Computed values

r2SCAN run on GdAl23GeSi5O48 in #6 (remark: the magnetic order is undecided) finished: net spin moment = 0.09 Bohr magnetons per atom
r2SCAN run on Mn4CrSe8 in R-3m finished: net spin moment = 1.38 Bohr magnetons per atom
HSE06 run on Ba2CeMnO5 in #62 finished: net spin moment = 0.00 Bohr magnetons per atom
r2SCAN+rVV10 run on Sr2ScP2 in Ibam finished: net spin moment = 0.00 Bohr magnetons per atom
r2SCAN run on ZnNiCr4Se8 in #216 finished: net spin moment = 0.71 Bohr magnetons per atom
r2SCAN+U+rVV10 run on PbInVCl6 in P312 finished: net spin moment = 0.22 Bohr magnetons per atom
r2SCAN+U run on BiCuF5 in #15 finished: net spin moment = 0.00 Bohr magnetons per atom
HSE06 run on Cu3In2GaSe6 in #5 finished: net spin moment = 0.00 Bohr magnetons per atom
r2SCAN run on Ti2Se3 in #9 finished: net spin moment = 0.00 Bohr magnetons per atom
r2SCAN run on VMnB2 in #62 finished: net spin moment = 0.00 Bohr magnetons per atom
WC run on LiMnBiO in Pmma finished: net spin moment = 0.00 Bohr magnetons per atom
r2SCAN+rVV10 run on PaSe2S in P21/m finished: net spin moment = 0.07 Bohr magnetons per atom
N12 run on Ta2TiWCo8 in #115, at 8 GPa finished: net spin moment = 0.13 Bohr magnetons per atom
HSE06 run on HfGe3O8 in #12 finished: net spin moment = 0.00 Bohr magnetons per atom
r2SCAN+rVV10 run on PdZrF8 in #8 (remark: the magnetic order is undecided) finished: net spin moment = 0.00 Bohr magnetons per atom
r2SCAN run on ThFeAl4 in #51 (remark: the magnetic order is undecided) finished: net spin moment = 0.00 Bohr magnetons per atom
r2SCAN run on Pd3GaO6 in #65 finished: net spin moment = 0.00 Bohr magnetons per atom
r2SCAN run on MgMn2Ga2 in #127 finished: net spin moment = 1.34 Bohr magnetons per atom
WC run on IrMn in #123, +1.2% shear deformation between [110] and [001] finished: net spin moment = 0.00 Bohr magnetons per atom
r2SCAN run on VZnC in #1 (remark: the magnetic order is undecided) finished: net spin moment = 0.00 Bohr magnetons per atom
r2SCAN run on Cr2CoGa in #164 finished: net spin moment = 0.09 Bohr magnetons per atom
r2SCAN run on Ca3La4 in I4/mmm finished: net spin moment = 0.00 Bohr magnetons per atom
r2SCAN run on Ti2RhIr in #225 finished: net spin moment = 0.00 Bohr magnetons per atom
r2SCAN run on Sc2Ti5O13 in Cmcm finished: net spin moment = 0.00 Bohr magnetons per atom
r2SCAN run on Y2FeIrSi2 in #115 finished: net spin moment = 0.01 Bohr magnetons per atom
r2SCAN run on Na3CrPu2Se6 in C2/m finished: net spin moment = 1.08 Bohr magnetons per atom
r2SCAN run on Y17Bi3HF59 in #6 finished: net spin moment = 0.00 Bohr magnetons per atom
vdW-DF3-opt2 run on AsSe2 in C2 finished: net spin moment = 0.00 Bohr magnetons per atom
r2SCAN+rVV10 run on K2SrNpTe4 in #10 finished: net spin moment = 0.00 Bohr magnetons per atom
r2SCAN+rVV10 run on NaCeP2Se6 in #14 finished: net spin moment = 0.10 Bohr magnetons per atom
r2SCAN run on ScV2 in #139 finished: net spin moment = 0.00 Bohr magnetons per atom
LDA run on MnPd2In in Fm-3m finished: net spin moment = 1.02 Bohr magnetons per atom